DFT results

With r2SCAN+D3(BJ), we obtain for Sb2Ga2Se3Te3 (P2/m) a density of states within about 0.2 eV of the Fermi level of 0.331 states/eV per atom.

Calculations on Ge_Bi in demicheleite-(Cl) (bismuth thiochloride) (Pnma, orthorhombic) (1/8 substitution) with HLE17 yield a computed gap between filled and empty levels of 1.201 eV.